Calculations on NbSeSH (P3m1) (3 + 3 superlattice) with SevenNet-0+D3(BJ) (machine-learned potential) yield a formation energy of -0.81 eV per atom.
Calculations on ScTaRh2Sb2 (Pmn21) with r²SCAN shifted to the HSE06 gap yield a refractive index at long wavelengths of 3.88, an electronic permittivity of 15.0, a refractive index at 589 nm of 5.15, a birefringence at long wavelengths of 0.012, a birefringence at 589 nm of 0.092 and an onset of direct absorption at 1 per μm of 1.96 eV.
Calculations on CaMnNiP2 (I-4m2, no. 119) with DFT (LDA) yield a density of states within about 0.4 eV of the Fermi level of 0.664 states/eV per atom.
With MACE-MPA-0 (machine-learned potential), we obtain for LaTaN2O (Pmc2_1, no. 26) a bulk modulus of 171 GPa.
With HSE06 + spin-orbit coupling, we obtain for holes in chalcopyrite AgInSe2 (I-42d) a highest power factor over relaxation time (300 K) of 7.0 ×10¹⁰ W/(m K² s), a highest power factor over relaxation time (600 K) of 25 ×10¹⁰ W/(m K² s) and a highest power factor over relaxation time (900 K) of 45 ×10¹⁰ W/(m K² s).
With r²SCAN+rVV10, we obtain for Cu2CdSnTe3Se(010) surface (Cm, no. 8) (terminated by CdSnTeSe over Cu, from the bulk band edges) a surface electron affinity of 4.93 eV.
Calculations on CdGaSbTe (R3m, no. 160) (+1.5% (0001) biaxial strain) with DFT-PBEsol (remark: without LO-TO splitting) yield a highest zone-center phonon of 197 cm⁻¹.
With r²SCAN+rVV10 and r²SCAN, we obtain for CsNaS (P4/nmm, no. 129) an electron Frohlich coupling of 3.09, an electron polaron binding of 84 meV, an electron polaron mass of 1.4 m_e, a hole Frohlich coupling of 4.69, a hole polaron binding of 131 meV and a hole polaron mass of 6.9 m_e.